Computed values

## RbPdSe in C2/m
r2SCAN+rVV10 results
volume-normalized absorption cross section of a small nanosphere in water (400–700 nm): 14 μm²/μm³
volume-normalized absorption cross section of a small nanosphere in water (700–1350 nm): 6.1 μm²/μm³

## SrTi4O9 in Pmmn, (010)-oriented surface
DFT (r2SCAN) results
surface energy per unit area: 0.81 J/m^2

## TaNb2Mo2W6 in Cm, -1% biaxial strain in the (100) plane
hybrid DFT (HSE06) results
calculated band gap: 0.00 eV

## K2Mg5Sn3 in I4/mmm
DFT (r2SCAN) results
average C_abs/V of a small sphere in water (λ = 400–700 nm): 8.0 μm² per μm³

## Mg4AgAu2 in R-3m
DFT (r2SCAN) results
average atomic basin volume of magnesium from Bader analysis: 6.7 Å^3
average atomic basin volume of silver from Bader analysis: 25.0 Å^3
average atomic basin volume of gold from Bader analysis: 41.4 Å^3

## Rh3In in I4/mmm, on the lattice of Pd3In
r2SCAN+rVV10 results
DOS within ~0.2 eV of EF: 1.024 states/eV per atom
mean carrier speed at the Fermi energy: 1.808 10⁵ m/s

## AlSiCN in P3m1, at 300 K
DFT (r2SCAN) results
phonon frequency below which 50% of the heat is carried: 158 cm^-1
phonon frequency below which 90% of the heat is carried: 350 cm^-1

## TiMoGa6 in P4/mmm
DFT (r2SCAN) results
volume-normalized absorption cross section of a small nanosphere in water (400–700 nm): 6.8 μm²/μm³
volume-normalized absorption cross section of a small nanosphere in water (700–1350 nm): 2.3 μm²/μm³